Computed values

BaPdF4 [P4/mbm], element: F by an NMR calculation (GIPAW in PBEsol) → largest span of ¹⁹F's shielding 664 ppm